DFT results

Within HSE, marcasite-type NiAs₂ is found to have a density of states within about 0.2 eV of the Fermi level of 0.278 states/eV per atom. TaIn₂ (P6₂22, #180) (in the unit cell of TaSn₂) was studied in HSE, where its density of states within about 0.2 eV of the Fermi level equals 0.484 states/eV per atom. β-H₂CoO₂ was studied in rMGGAC, where its density of states within about 0.2 eV of the Fermi level equals 0.992 states/eV per atom, its spin polarisation near the Fermi level equals -100 % and its largest spin moment on one atom equals 2.768 μB. Within GGA-PBEsol, the (10-11) surface of IrNi2Sb6 (P-31m) (11.3 Å film) is found to have a density of states within about 0.2 eV of the Fermi level of 0.462 states/eV per atom. Within HISS, Ba₂SrCaSb₂ (P-4m2, #115) (remark: doubtful: the average over energy may be far from the value at the Fermi level itself, and can even change the other way) is found to have a density of states within about 0.2 eV of the Fermi level of 1.454 states/eV per atom. MgZrFe₄ (F-43m, #216) was studied in GGA-PBEsol, where its density of states within about 0.2 eV of the Fermi level equals 0.746 states/eV per atom, its spin polarisation near the Fermi level equals 15.63 %, its shear modulus (Hill average) equals 87.15 GPa, its Young's modulus (Hill average) equals 221.5 GPa, its elastic constant C11 equals 258.6 GPa and its elastic constant C12 equals 112.1 GPa. Within r²SCAN, CaVMnP₂ (I-4m2, #119) (remark: doubtful) is found to have a density of states within about 0.2 eV of the Fermi level of 0.365 states/eV per atom, a spin polarisation near the Fermi level of -68.12 %, a shear modulus (Hill average) of 29.08 GPa, a Young's modulus (Hill average) of 74.85 GPa, an elastic constant C11 of 127.5 GPa and an elastic constant C12 of 44.36 GPa. A (001) slab of Au₂Cu₃ (~15 Å thick) was studied in MS0, where its density of states within about 0.2 eV of the Fermi level equals 0.291 states/eV per atom.